DFT results

We ran PBE0 on BeP$_{2}$O$_{6}$ [P4$_{3}$2$_{1}$2, no. 96] and found that its cell volume V is 443.5 Å³ and its number of atoms in the cell is 36.
We ran hybrid DFT (HSE06) on Sr$_{4}$Pb$_{4}$S$_{4}$Te$_{3}$Se [R3m, no. 160] and found that its cell volume V (hexagonal axes, 48 atoms) is 1482 Å³.
When full-Heusler Co$_{2}$VSi is calculated with DFT-PBE, the cell volume V (16 atoms) is 182.6 Å³.
When CsLaTe$_{2}$ [R3m, no. 160] is calculated with hybrid DFT (HSE06), the cell volume V (hexagonal axes, Z = 3) is 525.4 Å³.
We ran DFT (r2SCAN) on Sc$_{3}$Al$_{2}$InN$_{6}$ [Pmm2, no. 25] and found that its cell volume V is 128.1 Å³ and its number of atoms in the cell is 12.
We ran PET-MAD-S 1.6 (machine-learned potential) on Y2Zn6Mg [P-3m1] and found that its cell volume V is 168.1 Å³ and its number of formula units Z is 1.
We ran MS1 on W6MoSn [Pm-3] and found that its cell volume V (Z = 1) is 130.1 Å³.
When monoclinic ordered Rb0.25K0.5Na0.25Br [P2/m, no. 10] is calculated with DFT-PBEsol, the cell volume V is 274.1 Å³ and the number of atoms in the cell is 8.
We ran DFT-PBEsol on Na$_{4}$Ga$_{3}$Ge [Pmm2, no. 25] and found that its cell volume V (8 atoms) is 206.5 Å³ and its volume per atom is 25.81 Å³.
When Cs$_{2}$TeF$_{4}$Cl$_{2}$ [I4/mmm, no. 139] is calculated with DFT (r2SCAN), the cell volume V (Z = 2) is 557.6 Å³.
When FeCrS$_{3}$ [R3c, no. 161] is calculated with DFT (r2SCAN), the cell volume V (hexagonal axes, 30 atoms) is 509.7 Å³.
We ran DFT (r2SCAN) on Sc$_{2}$HfZr$_{3}$N$_{6}$ [C2/m, no. 12] and found that its cell volume V (24 atoms) is 281.5 Å³.
We ran PET-OMat-S (machine-learned potential) on Ni$_{9}$ZnIn$_{2}$ [P4/mmm, no. 123] and found that its cell volume V is 149.5 Å³ and its number of atoms in the cell is 12.
When LaFePtSi$_{2}$ [I$\bar{4}$m2, no. 119] is calculated with DFT-PBE, the cell volume V (10 atoms) is 172.3 Å³.
When In$_{3}$Al$_{2}$N$_{5}$ [I$\bar{4}$m2, no. 119] is calculated with DFT (r2SCAN), the cell volume V is 266.4 Å³ and the number of formula units Z is 2.
We ran DFT (r2SCAN) on In$_{7}$P$_{3}$AsSb$_{3}$ [R3m, no. 160] and found that its cell volume V (hexagonal axes) is 1262 Å³, its number of formula units Z is 3 and its volume per atom is 30.05 Å³.
When ScHfB$_{4}$ [Immm, no. 71] is calculated with DFT-PBEsol, the cell volume V (Z = 2) is 117.0 Å³.
We ran r²SCAN+rVV10 on PtHfS$_{4}$ [P$\bar{3}$m1, no. 164] and found that its cell volume V (Z = 1) is 123.7 Å³.
When Rb2AuI [P4/mmm] is calculated with BEEF-vdW, the cell volume V is 172.8 Å³, the number of atoms in the cell is 4 and the volume per atom is 43.20 Å³.
When CsRbCuAuCl6 [I-4m2] is calculated with MACE-MPA-0 (machine-learned potential), the cell volume V is 592.3 Å³ and the number of atoms in the cell is 20.
When monoclinic ordered SiS0.5Te0.5Se [Cm, no. 8] is calculated with vdW-DF2, the cell volume V (12 atoms) is 394.3 Å³.
We ran WC on PbCu$_{2}$O$_{2}$ [I4$_{1}$/amd, no. 141] and found that its cell volume V (Z = 4) is 293.7 Å³.
When Ba$_{2}$Zr$_{2}$O$_{5}$ [P4/mmm, no. 123] is calculated with DFT (r2SCAN), the cell volume V (Z = 1) is 146.9 Å³.
We ran vdW-DF-cx on RuOBr$_{2}$ [Immm, no. 71] and found that its cell volume V is 162.6 Å³, its number of atoms in the cell is 8 and its volume per atom is 20.32 Å³.
We ran DFT-PBEsol on CrRu$_{3}$ [P6$_{3}$/mmc, no. 194] and found that its cell volume V is 102.9 Å³, its number of atoms in the cell is 8 and its volume per atom is 12.86 Å³.
When Hf$_{2}$ZrTaGaSi [C2, no. 5] is calculated with DFT (r2SCAN), the cell volume V is 221.5 Å³ and the number of atoms in the cell is 12.
When Y$_{3}$Ru$_{2}$In [P4/mmm, no. 123] is calculated with DFT (r2SCAN), the cell volume V is 131.6 Å³ and the number of formula units Z is 1.
When La$_{2}$CuAuZn$_{4}$Ge$_{2}$ [Amm2, no. 38] is calculated with PET-OMAD-S (machine-learned potential), the cell volume V is 376.7 Å³ and the number of atoms in the cell is 20.
When Mg$_{4}$RhPt [P4/mmm, no. 123] is calculated with DFT (r2SCAN), the cell volume V is 103.0 Å³ and the number of atoms in the cell is 6.
When Nb$_{4}$Al$_{3}$ [P6/mmm, no. 191] is calculated with r²SCAN+SOC, the cell volume V is 117.3 Å³ and the number of formula units Z is 1.
We ran DFT-PBE on YScAl2O6 [P-3m1] and found that its cell volume V is 112.9 Å³ and its number of atoms in the cell is 10.
We ran DFT (r2SCAN) on Pr3AgO6 [P-1] and found that its cell volume V (10 atoms) is 153.7 Å³ and its volume per atom is 15.37 Å³.